{"compound": "Al2SiGeTe6", "space_group": "Cm", "method": "DD-r2SCANH", "calculated electronic band gap [eV]": 1.8}
{"compound": "Rb3Ta2AsS11", "space_group": "Cc", "method": "HSE06, corrected for spin-orbit coupling", "calculated minimum vertical gap between the valence and conduction bands [eV]": 2.89, "measured": "optical gap 2.21 eV (powder, electronic absorption spectroscopy)"}
{"compound": "Nb3C", "space_group": "Pmmn", "method": "r2SCAN with the coupling to phonons", "r2SCAN electronic specific heat coefficient γ, including any spin-orbit correction [mJ/(mol K²)]": 5.95}
{"compound": "triclinic (N2H6)2(N2H5)2(P6O18)", "space_group": "P-1, triclinic", "method": "r2SCAN+rVV10", "energy above the convex hull [meV per atom]": 108, "E_coh per atom [eV per atom]": 4.20, "D_calc [g/cm^3]": 2.00}
{"compound": "BaAu2Bi2", "space_group": "P21/m", "method": "r2SCAN+rVV10", "elastic stiffness constant C44 [GPa]": 25.3, "elastic stiffness constant C55 [GPa]": 22.2, "elastic stiffness constant C66 [GPa]": 24.7, "elastic stiffness constant C15 [GPa]": 2.8, "elastic stiffness constant C25 [GPa]": -3.1, "elastic stiffness constant C35 [GPa]": 4.3}
{"compound": "PtTe(0001)/RhSi(100) interface", "method": "r2SCAN+rVV10", "W_sep [J m-2]": 1.15, "smallest cross-interface atomic separation [Å]": 2.58, "contact potential difference [eV]": 0.109}
{"compound": "orthorhombic Al2GeO5", "space_group": "Cmcm, orthorhombic", "method": "r2SCAN", "dE_g/dP [meV/GPa]": 43.7, "calculated dE_g/d ln V [eV]": -9.47, "calculated direct band gap deformation potential ∂E_g,dir/∂ln V [eV]": -9.47, "modulus of hydrostatic compression [GPa]": 217}
{"compound": "rhombohedral ScSiTe3", "space_group": "R-3, rhombohedral", "method": "HSE06", "calculated minimum vertical gap between the valence and conduction bands [eV]": 1.76}